Simulation summary

Compound, Space group, Case, Method, Specific surface energy [J m⁻²]
CuNi3Ca2Si2, P3m1, "(11-20) facet, 7.9 Å film", r2SCAN meta-GGA, 1.51